amorphous MgAl2O4, interstitial Cu, mean over sites / HSE06 (remark: this method missed its lab check; a learned potential made the glass) / vertical defect level above E_v, charge state +3 to +2: 1.32 eV / vertical charge transition level below the CBM, charge +3 to +2: 3.84 eV / vertical defect level above E_v, charge state +2 to +1: 3.49 eV / vertical charge transition level below the CBM, charge +2 to +1: 1.68 eV / vertical defect level above E_v, charge state +1 to +2: -0.04 eV / vertical charge transition level below the CBM, charge +1 to +2: 5.25 eV
amorphous La2O3, Ru on La's site, mean over sites / HSE06 (remark: this method missed its lab check; a learned potential made the glass; often inside a band) / vertical defect level above E_v, charge state +2 to +3: -0.27 eV / vertical charge transition level below the CBM, charge +2 to +3: 5.05 eV